Within r²SCAN, K2UF6 in P-62m is found to have an E_form of -3.67 eV per atom.

Within HISS, a (110)-oriented FeCrNbTa surface in #99 (6.5 Å film) is found to have a work function φ of 4.75 eV.

Ni2Mn3 in #123 (at 600 K) was studied in r²SCAN, where its phonon frequency below which 50% of the heat is carried equals 129 1/cm and its phonon frequency below which 90% of the heat is carried equals 196 1/cm.

Al5As2Sb3 in #166 (-3% biaxial strain in the (11-20) plane, other dimensions held) was studied in r²SCAN (remark: without LO-TO splitting), where its ω_max(Γ) equals 315 1/cm.

Conduction electrons in ZnBaPF in #129 was studied in r²SCAN with spin–orbit coupling (remark: The undoped crystal's own electrons and holes change the coefficient by 10 μV/K or more up to 10¹⁸ per cm³ at 900 K, and the second set's often at heavier doping and lower temperature too. Those values hang on the gap, and on giving electrons and holes the same relaxation time. r2SCAN usually makes a gap too narrow. HSE06 gives these bands a gap of 1.19 eV), where its max. power factor/τ (T = 300 K) equals 4.6 ×10¹⁰ W/(m K² s), its max. power factor/τ (T = 600 K) equals 11 ×10¹⁰ W/(m K² s) and its max. power factor/τ (T = 900 K) equals 16 ×10¹⁰ W/(m K² s).

Al3In3Y2 in #47 was studied in r²SCAN, where its width of the photon-energy range with hyperbolic dispersion equals 0.00 eV and its ⟨ε_2^inter⟩ (800–2500 nm) equals 21.

Within r²SCAN, RuNbTi2 in #123 is found to have an E_form of -0.39 eV per atom.

a (10-11)-oriented Rh3ScSi7 surface in #167 (terminated by half a layer of RhSi, with Si, Si, RhSi and Sc beneath) was studied in r²SCAN, where its work function φ equals 4.54 eV.

Within r²SCAN+rVV10, BiSmO2Br2 in #99 is found to have an E_form of -2.27 eV per atom.

Within HSE06, Ti4GaN3 in #194 is found to have a calculated bandgap of 0.00 eV.

Within r²SCAN+U, VCr2O5 in #141 (at 600 K) is found to have a median heat-carrier speed in the most thermally conductive direction of 3.2 km/s and a median lifetime of heat-carrying phonons along the direction of highest thermal conductivity of 2.8 ps.

Within r²SCAN, TaLi3Te4 in #215 (temperature: 300) is found to have a lattice thermal conductivity κ_L in the c direction at room temperature from the phonon BTE with the r2SCAN functional of 1.04 W/m·K.

Within HSE06, Cd3LiCsO4 in #8 is found to have a calculated bandgap of 2.28 eV.

Within HSE06 with spin–orbit coupling, Al0.5625Ga0.4375As0.6875P0.3125/Al0.0625Ga0.9375As0.4375P0.5625 on GaAs(110) is found to have a conduction band offset (Al0.0625Ga0.9375As0.4375P0.5625 relative to Al0.5625Ga0.4375As0.6875P0.3125) of -0.040 eV, a valence band offset (Al0.5625Ga0.4375As0.6875P0.3125 relative to Al0.0625Ga0.9375As0.4375P0.5625) of -0.202 eV, a calculated energy gap of Al0.5625Ga0.4375As0.6875P0.3125 of 1.966 eV and a calculated energy gap of Al0.0625Ga0.9375As0.4375P0.5625 of 1.725 eV.

Within HSE06, Sr2ZnCuAs2 in P-6m2 is found to have an elastic tensor component C33 of 79.19 GPa, an elastic tensor component C44 of 29.26 GPa, a Poisson's ratio ν_H in the Hill approximation of 0.229, a longitudinal wave speed c_L in a polycrystal of 4.308 km/s, a polycrystalline shear wave velocity of 2.555 km/s and an elastic-constant Debye temperature T_D of 294.1 K.

A (110)-cut slab of Ga2Ba3 (about 12 Å thick) was studied in PBEsol, where its mean density of states in a window of roughly ±0.2 eV centred on E_F equals 0.874 states/eV per atom.